Computed values

La3Cu2Ge4 (space group C2/m)
functional: r2SCAN
unit cell volume: 403.6 Å³
number of formula units Z: 2
volume per atom: 22.42 Å³